DFT results

| Formula | Space group | Method | Remark | Result |
|---|---|---|---|---|
| YZnAsO | R3̄m, rhombohedral | hybrid DFT (HSE06) | - | cell volume (hexagonal axes, Z = 6) 419.5 Å³ |
| Ba2FeBiO6 | Fm-3m | DFT (r2SCAN) | not the ground state | cell volume (Z = 4) 568.9 Å³ |
| Ag₁₆Hg₈Sn₇VSe₈S₂₄ | Cm, monoclinic | r²SCAN+rVV10 | - | cell volume 3167 Å³; number of formula units Z 2; volume per atom 24.74 Å³ |
| hcp copper | - | MEAM (force field) | - | cell volume (2 atoms) 23.61 Å³ |
| AuGeTe | P21/c | r²SCAN+rVV10 | - | cell volume 297.6 Å³; number of formula units Z 4 |
| Rb2Cu3(SeO3)4 | P-1 | r²SCAN+U | - | cell volume 328.7 Å³; number of formula units Z 1; volume per atom 15.65 Å³ |
| marcasite-type ruthenium diantimonide | - | MACE-MPA-0 (machine-learned potential) | - | cell volume (6 atoms) 130.1 Å³ |
| MoFeB₂ | Pmc2₁, orthorhombic | MACE-MPA-0 (machine-learned potential) | - | cell volume 74.26 Å³; number of formula units Z 2 |
| scandium niobate | P4̄m2, tetragonal | PET-OMat-S (machine-learned potential) | - | cell volume 65.86 Å³; number of atoms in the cell 6 |
| Cd₄SeTe₃ | C2/m, monoclinic | DFT (LDA) | - | cell volume 395.8 Å³; number of formula units Z 2 |
| α-titanium | P6₃/mmc, hexagonal | DFT-PBE | - | cell volume 34.81 Å³; number of atoms in the cell 2 |
| Hf₂TiVN₂ | Pm, monoclinic | DFT (r2SCAN) | - | cell volume 79.70 Å³; number of formula units Z 1 |
| InAl₆P₂As₅ | Imm2, orthorhombic | DFT-PBEsol | - | cell volume 640.3 Å³; number of atoms in the cell 28 |
| layered LiVO2 | R-3m | hybrid DFT (HSE06) | - | cell volume (hexagonal axes) 106.9 Å³; number of atoms in the cell 12 |
| rhombohedral tricalcium silicate | - | DFT (r2SCAN) | - | cell volume (hexagonal axes) 1089 Å³; number of atoms in the cell 81; volume per atom 13.45 Å³ |
| ferroelectric sodium nitrite | - | r²SCAN+rVV10 | - | cell volume (8 atoms) 100.8 Å³ |